{"compound": "AuCu3-type YIn3", "space_group": "Pm-3m, No. 221", "method": "GGA-PBE", "total magnetic moment per atom [μB per atom]": 0.00}
{"compound": "LiBePdBr5", "space_group": "C2/m", "method": "r²SCAN+rVV10", "total magnetic moment per atom [μB per atom]": 0.00}
{"compound": "Ba2ThMn2Sb4", "space_group": "C2/m, No. 12", "method": "r²SCAN", "total magnetic moment per atom [μB per atom]": 0.00}
{"compound": "ScNi4In", "space_group": "F-43m, No. 216", "method": "r²SCAN+rVV10", "total magnetic moment per atom [μB per atom]": 0.00}